Computed values

* tetragonal Ta-Re compound Ta5Re (P4/mmm, No. 123): SevenNet-l3i5 (machine-learned potential) lowest zone-center optical phonon frequency (negative if imaginary) 58.93 cm-1
* rhombohedral Ni-Pd-Cu compound Ni3Pd4Cu (R-3m, No. 166): r2SCAN meta-GGA magnetic moment 0.43 μB/atom
* tetragonal LaAuCuGaSn (P4/nmm, No. 129), periodic 1/1 multilayer: PET-OMat-S (machine-learned potential) cell volume per atom 21.5 Å³/atom
* NiTiMoO6 (P42nm): r2SCAN+U ΘCW -13 K
* rhombohedral Cs2PaTe3O12 (R-3m, No. 166): r2SCAN meta-GGA N(EF) with SOC 0.08 per eV per atom
* tetragonal CuPN2(102) slab (I-42d, No. 122): r2SCAN meta-GGA WF 5.50 eV
* orthorhombic Mn-Fe-Ga compound Mn2Fe3Ga3 (Pmmm, No. 47): DFT (PBEsol) λep (minority spin) 0.69, λtr (minority spin) 0.65
* rhombohedral strontium indium tin chloride (SrIn2SnCl6) (R3, No. 146): r2SCAN+rVV10 E_above_hull 88 meV/atom, atomisation energy per atom 3.44 eV per atom, theoretical density 3.69 g/cm^3, heat of formation with spin-orbit effects included -1.575 eV per atom
* La2SnAs4 (P-4m2): r2SCAN+rVV10 reflectance trough wavelength 600 nm, reflectance at the local minimum of the reflection spectrum 35 %
* trigonal MnSeS (P-3m1, No. 164), periodic 4/4 multilayer: r2SCAN+rVV10 heat of formation -0.76 eV per atom
* amorphous Ti–Nb–O (17.7 at.% Ti, 13.4 at.% Nb and 68.9 at.% O): r2SCAN+rVV10 (remark: a learned potential made the glass) vibrational specific heat (harmonic, T = 500 K) 0.685 J/(g K), vibrational specific heat (harmonic, T = 600 K) 0.711 J/(g K)
* orthorhombic tantalum vanadium sulfide (TaV5S2) (Immm, No. 71): r2SCAN meta-GGA Fermi-level DOS projected onto Ta 5d orbitals (per eV per Ta atom) 0.42, Fermi-level DOS projected onto V 3d orbitals (per eV per V atom) 0.94, Fermi-level DOS projected onto S 3p orbitals (per eV per S atom) 0.044
* cubic sodium praseodymium telluride (NaPrTe2) (Fd-3m, No. 227), (100) slab, terminated by NaPrTe2 over NaPrTe2, from the bulk band edges: HSE06 hybrid DFT (remark: 4f levels left out) CBM depth below vacuum 3.54 eV
* rhombohedral ZnSc4As4S (R3m, No. 160), uniaxial [11-20] strain of -1.5%, laterally clamped: r2SCAN meta-GGA mean distance to the closest neighbouring atom 2.531 Å, shortest center-to-vertex distance in the As coordination polyhedron 2.390 Å, maximum distance from As to its first-shell neighbors 2.647 Å
* triclinic ordered Mg0.8Zn0.2In(001) slab (P-1, No. 2), t_film = 13.5 Å: rev-vdW-DF2 calculated band gap 0.00 eV
* chalcopyrite LiInSe2 (I-42d, No. 122): evGW0@r2SCAN calculated lowest direct bandgap 3.129 eV [experimental value: LiInSe2 (orthorhombic, Pna21): band gap 2.86 eV (direct)]